Computed values

When La2Ni3Si6 [Cmmm] is calculated with r2SCAN, the elastic constant C11 is 232 GPa, the elastic constant C12 is 84.9 GPa, the elastic constant C13 is 62.3 GPa, the elastic constant C22 is 248 GPa, the elastic constant C23 is 82.0 GPa and the elastic constant C33 is 199 GPa. When B1 MgSe (temperature: 300) is calculated with r2SCAN, the c-axis lattice thermal conductivity at 300 K from the Boltzmann transport equation with r2SCAN is 10.78 W/(m K). We ran r2SCAN on Nb5S4 [I4/m] and found that its SC transition temperature (mu star = 0.10) is 8.7 K and its SC transition temperature (mu star = 0.16) is 4.9 K. When a Pb_{In} center (site 2 of 2) in ordered In0.5Ga0.5Sb [R3m] (sublattice concentration 1/8) is calculated with r2SCAN, the substitution energy E_sub is 1.12 eV. We ran r2SCAN+rVV10 on InSe3 [P1] (remark: without LO-TO splitting) and found that its maximum zone-center phonon frequency (no LO-TO splitting) is 251 cm-1. We ran BEEF-vdW on the (010) surface of MoRuGe4 [P21/m] (5.2 Å film) (remark: doubtful: it includes the strain energy of another functional's geometry) and found that its surface formation energy is 1.26 J m-2. When amorphous Hf19.7Sr12.7La6.2O61.4 is calculated with r2SCAN+rVV10 (remark: a learned potential made the glass), the ρ is 7.101 g cm⁻³, the modulus of elasticity is 84.412 GPa, the ⟨CN_cation⟩ is 6.239, the average nearest-neighbor bond length is 2.314 Å and the ΔEf is -3.597 eV/atom. We ran HSE06 on KPbVCl6 [P312] and found that its calculated minimum direct band gap is 2.46 eV and its calculated electronic band gap Eg with SOC included is 2.41 eV. When NaAgPuCl5 [C2/c] is calculated with HSE06, the calculated Eg is 3.38 eV. We ran r2SCAN on ordered NiGa0.2Al0.8 [P4/mmm] and found that its unscreened plasma frequency is 6.77 eV, its RMS Fermi velocity is 7.21 ×10⁵ m/s, its resistivity–mean free path product (ρλ) is 7.94 ×10⁻¹⁶ Ω m², its minimum unscreened plasma frequency is 6.55 eV, its Drude plasma energy (maximum over directions) is 6.87 eV and its ρλ along the most favorable axis is 7.66 ×10⁻¹⁶ Ω m². When Cr2TeO6 [P42/mnm] is calculated with r2SCAN+U, the Δa/a (%) per 1% ΔV/V is 0.38 and the relative change in cell parameter c (%) for a relative volume change of 1% is 0.23. When ZrTa3B4 [Pmm2] is calculated with r2SCAN, the modulus of elasticity in shear is 201 GPa, the modulus of elasticity is 481 GPa, the Poisson ratio (ν) is 0.19, the mass density is 12 g cm⁻³, the K is 262 GPa and the universal anisotropy factor AU is 0.15. We ran r2SCAN+rVV10 on Rb2Y2ZrSe6 [C2/m] and found that its E above hull is 2 meV atom⁻¹, its E_coh is 4.87 eV/atom and its mass density is 4.42 g cm⁻³. We ran r2SCAN on MgZrZnIn [Pmmm] and found that its unscreened free-carrier plasma energy ħω_p is 4.40 eV, its minimum Drude plasma frequency over polarization directions is 4.31 eV, its lowest bulk plasmon energy is 13.47 eV, its solar-weighted absorptance of an optically thick sample is 48 %, its luminous transmittance of a 10 nm thick film is 26 % and its spectral extent of optical hyperbolicity is 0.00 eV. We ran r2SCAN on a F_{i} center in amorphous HfO2 (mean of the individual site values) (remark: the same calculation in HSE06 failed its lab check; a learned potential made the glass) and found that its trap level Et − Ev (0/1−) is 0.28 eV. We ran PBEsol on L10 VIr and found that its minimum optical phonon frequency ω_min at the Γ point (imaginary modes negative) is 178.6 cm-1. We ran r2SCAN+U on a (111)-oriented surface of InVF4 [C2/c] (outermost layer F, subsurface F, F, F and In2V2, from the bulk band edges) and found that its E_vac − E_VBM is 5.56 eV. We ran r2SCAN on FeCo3Al4 [P4/mmm] (remark: The state that began with all its spins parallel has moments of quite other sizes and reversed spins on Co2, and lies 17 meV per spin above this order in r2SCAN, which is far more than spins in those directions do in the model. So its spins don't follow the model, and none of these values can be relied on) and found that its site-averaged Fe spin moment (incl. induced contributions) is 2.11 Bohr magnetons. When Sr6AgIn3 [P21/m] is calculated with r2SCAN, the formation energy from the elements is -0.38 eV/atom. We ran PBEsol on SrTe [P63/mmc] and found that its formation energy from the elements is -1.68 eV/atom. When MgTe [R-3m] is calculated with PET-OMat-S+D3(BJ) (machine-learned potential), the minimum optical phonon frequency ω_min at the Γ point (imaginary modes negative) is 66.17 cm-1. We ran r2SCAN on SrCuAu11 [C2/m] and found that its calculated electronic band gap Eg with SOC included is 0.00 eV. When HfSn2 [Cmcm] is calculated with MACE-MPA-0 (machine-learned potential), the mean atomic volume is 22.6 Å3/atom. When Ru2RhGa3 [Cmmm] is calculated with r2SCAN, the unscreened free-carrier plasma energy ħω_p is 6.01 eV, the minimum Drude plasma frequency over polarization directions is 5.57 eV, the lowest bulk plasmon energy is 19.70 eV, the solar-weighted absorptance of an optically thick sample is 43 %, the luminous transmittance of a 10 nm thick film is 35 % and the spectral extent of optical hyperbolicity is 0.00 eV.